Simulation summary

AM05 predicts that cesium tetrachlorocuprate(II) [Pnma] has a unit cell volume of 959.6 Å³ and a number of formula units Z of 4.

r2SCAN meta-GGA gives Sr4ScO5 (strontium scandium oxide) [P-3m1] a unit cell volume of 1415 Å³ and a number of atoms in the cell of 80.

r2SCAN meta-GGA gives the La-Au-Li compound LaAu2Li2 [I4/mmm] a cell volume V of 211.7 Å³ and a number of formula units Z of 2.

PET-OMAD-S (machine-learned potential) gives titania [P3_121] a cell volume of 176.4 Å³ and a number of atoms in the cell of 9.

TPSS gives Hf4RhIn [P4/mmm] a volume of the unit cell (Z = 1) of 120.8 Å³ and a volume per atom of 20.13 Å³.

vdW-DF3-opt2 gives Na2ZnSnS4 (sodium zinc tin sulfide) [I-42m] a cell volume (Z = 2) of 397.2 Å³.

r2SCAN meta-GGA predicts that CaAl2O7B2 [R32] has a unit cell volume (hexagonal axes, 36 atoms) of 471.2 Å³.

WC gives 3R-silver cobalt oxide a unit cell volume (hexagonal axes, Z = 3) of 124.9 Å³.

r2SCAN meta-GGA gives the Mo-W-Al compound Mo2WAl [Fm-3m] a volume of the unit cell (16 atoms) of 246.6 Å³.

DFT (PBEsol) predicts that Ca2SeH2 [I4/mmm] has a unit-cell volume of 162.5 Å³ and a number of formula units Z of 2.

r2SCAN meta-GGA predicts that Ta2Mn3OsC (tantalum manganese osmium carbide) [P4/mmm] has a cell volume (Z = 1) of 92.54 Å³.

r²SCAN+rVV10 gives MgCdZn2Te4 (magnesium cadmium zinc telluride) [I-42m] a cell volume V of 495.2 Å³, a number of atoms in the cell of 16 and a volume per atom of 30.95 Å³.

r²SCAN+rVV10 gives the Lu-Ti-Ir compound LuTi2Ir2 [I4/mmm] a unit cell volume (Z = 2) of 186.7 Å³.

r²SCAN+rVV10 predicts that wurtzite gallium(III) arsenide [P6_3mc] has a volume of the unit cell of 89.96 Å³ and a number of formula units Z of 2.

r²SCAN+D4 gives selenium [Pm-3m] a cell volume V (1 atom) of 21.98 Å³.

DFT (PBEsol) predicts that the Sc-Pd-Au compound Sc3Pd2Au [P4/mmm] has a unit cell volume (6 atoms) of 107.6 Å³ and a volume per atom of 17.94 Å³.

r2SCAN meta-GGA predicts that the Ti-Ir-Au compound Ti4IrAu [P4/mmm] has a cell volume V (6 atoms) of 97.29 Å³.

DFT (PBE) predicts that MgSr2BaGe2O8 [P-3m1] has a volume of the conventional unit cell (14 atoms) of 201.2 Å³ and a volume per atom of 14.37 Å³.

AM05 gives CaAuSi2 (calcium gold silicide) [P6_3/mmc] a volume of the unit cell of 157.7 Å³ and a number of formula units Z of 2.

r2SCAN meta-GGA gives FeCaSi2O6 [C2/c] a cell volume V (Z = 4) of 449.2 Å³.

r2SCAN meta-GGA gives the Sc-Sn compound Sc3Sn [Pm-3m] a cell volume V of 91.95 Å³, a number of formula units Z of 1 and a volume per atom of 22.99 Å³.

HSE06+D3 predicts that CB4Cl6O [R3m] has a unit cell volume (hexagonal axes, 36 atoms) of 829.6 Å³.

r²SCAN+rVV10 gives Dy2Ge6Se9 [P-31m] a unit cell volume (Z = 1) of 410.4 Å³.

r²SCAN+D3(BJ) predicts that TiOCl [Pmmn] has a volume of the conventional unit cell (Z = 2) of 96.38 Å³.